First-principles data

compound & space group & functional & result \\
\hline
Ba3SeO6 & No. 148 & r²SCAN & NN Se–O separation 1.82 Å; NN Ba–O separation 2.52 Å \\
Zr-Pt-In compound ZrPtIn & No. 189 & r²SCAN & NN Pt–In separation 2.71 Å; NN Zr–Pt separation 2.93 Å \\
Ga7BN8 & No. 8 & r²SCAN & NN B–N separation 1.64 Å; NN Ga–N separation 1.89 Å \\
CaFeGe2O6 & No. 15 & r²SCAN+U & NN Ge–O separation 1.72 Å; NN Fe–O separation 2.09 Å; NN Ca–O separation 2.35 Å \\
Zr3Co8Zn & R3m & r²SCAN & shortest Co–Co distance 2.41 Å; NN Zr–Co separation 2.74 Å; NN Co–Zn separation 2.76 Å \\
strontium cobalt carbide SrCo2C2 & No. 139 & r²SCAN & NN Co–C separation 1.92 Å; NN Sr–C separation 2.97 Å \\
cesium palladium plutonium oxide Cs2PdPu3O12 & No. 12 & r²SCAN & NN Pu–O separation 1.90 Å; NN Pd–O separation 1.97 Å; NN Cs–O separation 3.31 Å \\
rubidium gallium bromide Rb4GaBr5 & No. 79 & r²SCAN+rVV10 & NN Ga–Br separation 2.72 Å; NN Rb–Br separation 3.38 Å \\
scandium manganese tin germanide ScMn6Sn4Ge2 & No. 191 & r²SCAN & NN Mn–Ge separation 2.54 Å; NN Mn–Sn separation 2.83 Å; NN Sc–Sn separation 2.88 Å \\
Au8GaSb2 & C2/m & r²SCAN & NN Au–Ga separation 2.59 Å; NN Au–Sb separation 2.68 Å; shortest Au–Au distance 2.79 Å \\
strontium silver antimonide SrAg3Sb2 & No. 12 & r²SCAN+rVV10 & NN Ag–Sb separation 2.75 Å; NN Sr–Sb separation 3.38 Å \\
Mn-Pd-Pt compound MnPd12Pt3 & No. 123 & r²SCAN & NN Mn–Pd separation 2.75 Å; shortest Pd–Pd distance 2.75 Å; NN Pd–Pt separation 2.76 Å \\
Y4SnAsS2 & No. 74 & r²SCAN & NN Y–S separation 2.84 Å; NN Y–As separation 2.89 Å; NN Y–Sn separation 2.95 Å \\
gold tin antimonide AuSn2Sb & No. 160 & r²SCAN+rVV10 & NN Au–Sn separation 2.81 Å; NN Sn–Sb separation 3.04 Å \\
C18H20CuN6O14 & No. 2 & r²SCAN+rVV10 & NN N–H separation 1.02 Å; NN C–H separation 1.08 Å; NN O–N separation 1.22 Å; NN C–O separation 1.25 Å; shortest C–C distance 1.37 Å; NN Cu–O separation 1.92 Å \\
Rb-Ga-Pb compound Rb3GaPb4 & No. 59 & r²SCAN & NN Ga–Pb separation 2.84 Å; NN Rb–Ga separation 3.63 Å; NN Rb–Pb separation 3.67 Å \\
Hf-Au compound Hf2Au3 & No. 139 & r²SCAN & NN Hf–Au separation 2.85 Å \\
KMnPuTe3 & P21/m & r²SCAN+rVV10 & NN Mn–Te separation 2.68 Å; NN Pu–Te separation 3.11 Å; NN K–Te separation 3.50 Å \\
Ni-Ti-Al compound Ni2TiAl & No. 225 & r²SCAN & NN Ni–Al separation 2.53 Å; NN Ni–Ti separation 2.53 Å \\
rubidium manganese oxide RbMnO4 & No. 62 & r²SCAN & NN Mn–O separation 1.59 Å; NN Rb–O separation 2.96 Å \\
yttrium americium nitride YAm4N5 & No. 87 & r²SCAN & NN Am–N separation 2.48 Å; NN Y–N separation 2.48 Å \\
GaAsO4 & No. 20 & r²SCAN & NN As–O separation 1.68 Å; NN Ga–O separation 1.83 Å \\
C20H4F10O6 & No. 14 & r²SCAN+rVV10 & NN C–H separation 1.09 Å; NN C–O separation 1.20 Å; shortest C–C distance 1.21 Å; NN C–F separation 1.33 Å \\
niobium telluride NbTe4 & No. 124 & r²SCAN+rVV10 & NN Nb–Te separation 2.89 Å \\